| Formula | Symmetry | Method | Result |
|---|---|---|---|
| GaAl7Ta16O48 | Fmmm | DFT (r2SCAN) | shear elastic modulus 127 GPa; Young's modulus 326 GPa |
| TiCrAs | P-62m | DFT (r2SCAN) | shear elastic modulus 73.8 GPa; Young's modulus 183 GPa; Poisson's ratio 0.24; density 6.48 g cm⁻³; K 115 GPa; elastic anisotropy index Aᵁ 0.34 |
| Hf4S | P2/c | DFT (r2SCAN) | shear elastic modulus 64.9 GPa; Young's modulus 165 GPa; Poisson's ratio 0.27; density 11.7 g cm⁻³; K 122 GPa; elastic anisotropy index Aᵁ 0.69 |
| Rh3Cu4 | I4/mmm | DFT (r2SCAN) | shear elastic modulus 75.5 GPa; Young's modulus 201 GPa; Poisson's ratio 0.33; density 10.6 g cm⁻³; K 199 GPa; elastic anisotropy index Aᵁ 1.7 |